Calculated properties

Cu3Zn2 [Immm]
functional: DFT-PBE
cell volume V: 128.5 Å³
number of atoms in the cell: 10
volume per atom: 12.85 Å³

tetragonal ZrSiAs [P4/nmm, no. 129]
functional: DFT-r2SCAN
unit-cell volume (6 atoms): 109.0 Å³